* ordered AgSn0.5Ge0.5S2 [Pmn21]: r2SCAN + SOC undoped conductivity over relaxation time (900 K) 0.00042 ×10¹⁸ per Ω m s
* AlIr4Sc2Si3 [P-4m2]: DFT-r2SCAN states at Fermi level with spin-orbit coupling 0.55 per eV per atom, cohesive energy with spin-orbit coupling 6.12 eV/atom